With r2SCAN, we obtain for Sc<sub>2</sub>HfIr<sub>2</sub> (P-3m1) (uniaxial strain ε = +1.5% along [11-20]) (remark: without LO-TO splitting) a top optical phonon of 259 cm⁻¹.
With r2SCAN's bands fitted to HSE06's (with spin-orbit coupling), we obtain for Ca<sub>2</sub>ZnP<sub>2</sub> (Cmc2<sub>1</sub>) a band gap of the bands used, in HSE06 with spin-orbit coupling of 1.68 eV.
Calculations on Zr<sub>21</sub>S<sub>8</sub> (I4/m) with r2SCAN yield a volume of 19.4 Å³ per atom.
Calculations on AlInP<sub>2</sub>(100) (P-4m2) [zincblende (110)] with a GaP(110) (F-43m) overlayer, fit 3 with r2SCAN+rVV10 with dielectric-dependent hybrid r2SCAN band edges (remark: this method missed its lab check) yield a valence offset (film less substrate) of 0.19 eV and a conduction offset (film less substrate) of 0.12 eV.
Calculations on Ba<sub>3</sub>Al(BO<sub>3</sub>)<sub>3</sub> (R-3) (temp. 300 K) with r2SCAN yield a frequency below which heat is carried in 100 nm grains (50%) of 54 cm-1 and a frequency below which heat is carried in 100 nm grains (90%) of 196 cm-1.
Calculations on hydroxylborite (Mg<sub>3</sub>(BO<sub>3</sub>)(OH)<sub>3</sub>) with HSE06 yield a theoretical least direct gap of 5.35 eV.
Calculations on tetragonal TbFe₂Ge₂ (I4/mmm, no. 139) with r2SCAN yield a field gradient Vzz (Fe) of -0.30 ×10²¹ V/m², a field gradient's asymmetry (Fe) of 0.00, a field gradient Vzz (Ge) of 6.73 ×10²¹ V/m², a field gradient's asymmetry (Ge) of 0.00, a quadrupole coupling size (Ge) of 31.9 MHz and a highest NQR line (Ge) of 5.32 MHz.
Calculations on InGaAs<sub>2</sub>(001) with a TiAl overlayer with r2SCAN yield an interface energy of 0.299 J/m².
With BLYP, we obtain for CaNi3Si2 (P6/mmm) a volume of 14.8 Å³ per atom.
Calculations on Y<sub>2</sub>Rh<sub>4</sub>ZnGa<sub>3</sub> (P-4m2) with r2SCAN yield a field gradient Vzz (Y) of -0.57 ×10²¹ V/m², a field gradient's asymmetry (Y) of 0.97, a field gradient Vzz (Zn) of 0.31 ×10²¹ V/m², a field gradient's asymmetry (Zn) of 0.00, a quadrupole coupling size (Zn) of 0.911 MHz and a highest NQR line (Zn) of 0.273 MHz.
Calculations on LaAgF<sub>4</sub> (P4/mmm) with HSE06 yield a theoretical band gap of 4.83 eV.
Calculations on W<sub>2</sub>SeS<sub>3</sub> (P-6m2) (temp. 300 K) with r2SCAN+rVV10 yield a median free path (heat carriers) of 330 nm, a median speed (heat carriers) of 2.8 km/s and a median lifetime (heat carriers) of 68 ps.